Calculated properties

Within r2SCAN, Cu$_2$CdGeS$_4$ (copper cadmium germanium sulfide) (P$\bar{4}$2c) is found to have a net magnetic moment of 0.0 μB/atom.
Within r2SCAN, ZnTa2O6 (R3) is found to have a net magnetic moment of 0.0 μB/atom.
Within r2SCAN, FeOF (iron(III) oxyfluoride) (Pmn2$_1$) (under biaxial strain of -1.2% in the (001) plane) is found to have a net magnetic moment of 0.0 μB/atom.
C$_3$H$_3$N$_3$Cl$_4$ (P1) was studied in r2SCAN+D4, where its net magnetic moment equals 0.0 μB/atom.
Dy2 O9 Ti3 (Pnma) was studied in r2SCAN (remark: 4f moments left out), where its net magnetic moment equals 0.0 μB/atom.
Within r2SCAN+rVV10, Br6 K1 V1 (C2/c) is found to have a net magnetic moment of 0.0 μB/atom.
Within r2SCAN, N1 Zr6 (R$\bar{3}$) is found to have a net magnetic moment of 0.0 μB/atom.
Within r2SCAN, Si1 Ta2 V3 (P6$_3$/mmc) is found to have a net magnetic moment of 0.0 μB/atom.
Within PBEsol, B2 Li3 (I4$_1$/amd) is found to have a net magnetic moment of 0.0 μB/atom.
Within r2SCAN+rVV10, Fe2 Gd1 Ge2 (I4/mmm) is found to have a net magnetic moment of 2.5 μB/atom.
Within r2SCAN, B1 K1 O8 S2 (I$\bar{4}$) is found to have a net magnetic moment of 0.0 μB/atom.
B1 C1 Sc1 (P6$_3$/mmc) was studied in r2SCAN, where its net magnetic moment equals 0.0 μB/atom.
Within r2SCAN, HfNb2BiH (Ama2) is found to have a net magnetic moment of 0.0 μB/atom.
Cs1 O2 Sc1 (R3m) was studied in PBEsol, where its net magnetic moment equals 0.0 μB/atom.
Within r2SCAN, B1 C1 P1 Si1 (R3m) is found to have a net magnetic moment of 0.0 μB/atom.
Within r2SCAN, Ba1 Cd1 Ge1 S4 (I$\bar{4}$) is found to have a net magnetic moment of 0.0 μB/atom.
Within r2SCAN+rVV10, tetragonal sodium tetrathiophosphate (P$\bar{4}$2$_1$c) is found to have a net magnetic moment of 0.0 μB/atom.
Cd1 Sc2 Te5 Tl2 (P3m1) was studied in HSE06, where its net magnetic moment equals 0.0 μB/atom.
Within r2SCAN, In4 Ti3 (P4/mbm) (remark: the magnetic order is undecided) is found to have a net magnetic moment of 0.0 μB/atom.
Au3 Ca1 Cu2 (P6/mmm) was studied in r2SCAN, where its net magnetic moment equals 0.0 μB/atom.
Hf1 Lu1 N1 (P3m1) was studied in r2SCAN, where its net magnetic moment equals 0.1 μB/atom.
Within r2SCANh, Al2 Cu1 Pd1 (Fm$\bar{3}$m) is found to have a net magnetic moment of 0.0 μB/atom.
MgGa2Se4 (P-3m1) was studied in r2SCAN+rVV10, where its net magnetic moment equals 0.0 μB/atom.
thortveitite-type magnesium diarsenate was studied in HSE06, where its net magnetic moment equals 0.0 μB/atom.
Mo2C (Pbcn) was studied in r2SCAN, where its net magnetic moment equals 0.0 μB/atom.
K4 Se1 Te3 Zr1 (Pnma) was studied in r2SCAN+rVV10, where its net magnetic moment equals 0.0 μB/atom.
Al1 Fe1 Ti2 (P4/mmm) was studied in PBE, where its net magnetic moment equals 0.0 μB/atom.
Within r2SCAN, Ca2Mn2O5 (Pbam) is found to have a net magnetic moment of 0.0 μB/atom.
Pd2 S3 Tl1 (P$\bar{3}$m1) was studied in r2SCAN, where its net magnetic moment equals 0.0 μB/atom.
C1 Mn2 O6 S1 (Pmc2$_1$) was studied in r2SCAN+U, where its net magnetic moment equals 0.0 μB/atom.
cubic lead manganite was studied in r2SCAN+U, where its net magnetic moment equals 0.6 μB/atom.
Hf1 Nb4 Ta1 (P$\bar{3}$m1) was studied in r2SCAN, where its net magnetic moment equals 0.0 μB/atom.